First-principles data

derived from AMSET without the carriers' screening of phonons (r²SCAN's bands fitted to HSE06's, with spin-orbit coupling), and from the phonons' Boltzmann equation (r²SCAN) run on spinel ZnGa2O4 in Fd-3m finished: ZT_max (n-type, T = 900 K, κ_ph scaled from 300 K) = 0.0304
derived from AMSET without the carriers' screening of phonons (r²SCAN's bands fitted to HSE06's, with spin-orbit coupling), and from the phonons' Boltzmann equation (r²SCAN) run on rhombohedral CaBiO3 in R3 finished: ZT_max (n-type, T = 900 K, κ_ph scaled from 300 K) = 0.0286